Simulation summary

According to r²SCAN, TlCoPaS3 (Cmcm, orthorhombic) has a DOS(EF) of 0.24 per eV per atom.